Simulation summary

magnesium metagermanate (space group R32, #155) by DFT (LDA) (remark: doubtful) => directionally averaged hole effective mass (harmonic mean) 2.396 m_e
zincite (zinc(II) oxide), ε_biax = +2% in the (0001) plane, all other strains zero by DFT-PBEsol => directionally averaged hole effective mass (harmonic mean) 0.385 m_e, elastic strain energy 7.460 meV per atom, half-trace of the in-plane stress tensor (compression negative) 6.114 GPa; vs experiment: unstrained ZnO (wurtzite, P63mc): hole mass 0.59 m_e
hexagonal lanthanum oxysulfide, ε_biax = +0.8% in the (0001) plane by DFT (LDA) => directionally averaged hole effective mass (harmonic mean) 1.615 m_e
aluminum oxide (space group R3m, #160) by PBE+D4 => directionally averaged hole effective mass (harmonic mean) 0.778 m_e
N3VZn3 (space group P63/mmc, #194) by DFT-PBEsol => directionally averaged hole effective mass (harmonic mean) 0.150 m_e
Ruddlesden-Popper cesium tetrachlorocadmate by vdW-DF2 (remark: doubtful) => directionally averaged hole effective mass (harmonic mean) 3.123 m_e
AlGaLi2Te4 (space group I-4, #82) by optB88-vdW => directionally averaged hole effective mass (harmonic mean) 0.366 m_e
BeCdSSe (space group P3m1), -0.75% biaxial strain in the (0001) plane by optB86b-vdW => directionally averaged hole effective mass (harmonic mean) 0.342 m_e, elastic strain energy 0.916 meV per atom, half-trace of the in-plane stress tensor (compression negative) -0.788 GPa
AsB3PSb (space group Imm2, #44) by PBEsol+D3 => directionally averaged hole effective mass (harmonic mean) 0.237 m_e
AlB2N3 (space group I-4m2), +1% biaxial strain in the (100) plane, other dimensions held by DFT (LDA) (remark: doubtful) => directionally averaged hole effective mass (harmonic mean) 0.809 m_e
Al3AsPSb (space group P3m1, #156), at p = 2 GPa by DFT-PBE => directionally averaged hole effective mass (harmonic mean) 0.251 m_e
ordered Cs0.75Rb0.25H (space group Pm-3m, #221) by DFT-PBE => directionally averaged hole effective mass (harmonic mean) 0.640 m_e